Calculations on Ti3TaC4 (C2/m) with DFT-r2SCAN yield a M_tot per f.u. of 0.00 μ_B. Calculations on Pd3MnHf8 (P4/mmm, #123) with DFT-r2SCAN (remark: the magnetic order is undecided) yield a M_tot per f.u. of 0.00 μ_B. With DFT-r2SCAN, we obtain for CuPd2 (Pnma, #62) a M_tot per f.u. of 0.00 μ_B. Calculations on BiFr3Br6 (P4_2/m, #84) with r2SCAN+rVV10 yield a M_tot per f.u. of 0.00 μ_B. Calculations on iron orthotantalate (FeTaO4) (P2_1/c, #14) with DFT-r2SCAN (remark: not the ground state) yield a M_tot per f.u. of 5.00 μ_B. With r2SCAN+SOC, we obtain for MnTlCs2Cl6 (Fm-3m, #225) (remark: other calculations of this phase find no net moment) a M_tot per f.u. of 4.00 μ_B. With DFT-r2SCAN, we obtain for InAgGeSe4 (I-4, #82) a M_tot per f.u. of 0.00 μ_B. Calculations on V2MgO4 (Cmcm, #63) with DFT-PBEsol (remark: another spin order may be lower) yield a M_tot per f.u. of 3.26 μ_B. With r2SCAN+rVV10, we obtain for Bi4OsI2 (I4/m, #87) a M_tot per f.u. of 0.00 μ_B. Calculations on V4Li5B10F2 (R-3m, #166) with DFT-r2SCAN yield a M_tot per f.u. of 0.00 μ_B. With DFT-r2SCAN, we obtain for AuCa3N (Pnma, #62) a M_tot per f.u. of 0.00 μ_B. With r2SCAN+rVV10, we obtain for Cu3Na3P2 (R-3m, #166) a M_tot per f.u. of 0.00 μ_B. With r2SCAN+rVV10, we obtain for Sr3C14O3 (P-1) a M_tot per f.u. of 0.00 μ_B. With DFT-r2SCAN, we obtain for Ta4Si3 (Fmmm, #69) a M_tot per f.u. of 0.00 μ_B. With DFT-r2SCAN, we obtain for CuGePSe (Pca2_1, #29) a M_tot per f.u. of 0.00 μ_B. With DFT-r2SCAN, we obtain for Nd6YGa (P4/mmm) (remark: 4f moments left out) a M_tot per f.u. of 0.00 μ_B. With r2SCAN+U, we obtain for VRh3Fe4Zn4O16 (C2/m, #12) a M_tot per f.u. of 2.00 μ_B. With r2SCAN+D3, we obtain for yttrium iron garnet (Y3Fe5O12) (Ia-3d, #230) a M_tot per f.u. of 5.0 μ_B. With DFT-r2SCAN, we obtain for CaGaB2O6H (Pna2_1, #33) a M_tot per f.u. of 0.00 μ_B. With DFT-r2SCAN, we obtain for Co3O4 (Fd-3m) (remark: doubtful: the run may have ended in a false, metastable or unconverged electronic or spin state; other calculations of this phase find no net moment) a M_tot per f.u. of 2.93 μ_B. Calculations on Bi2GaCuCs2 (P4_2/m, #84) with DFT-r2SCAN yield a M_tot per f.u. of 0.00 μ_B. With r2SCANh, we obtain for Sn12PbBa3O16 (P-6, #174) a M_tot per f.u. of 0.00 μ_B. Calculations on MoYCa2O6 (P2_1/c, #14) with r2SCAN+U (remark: the magnetic order is undecided) yield a M_tot per f.u. of 1.0 μ_B. Calculations on BeLiH3 (Cc, #9) with DFT-r2SCAN yield a M_tot per f.u. of 0.00 μ_B.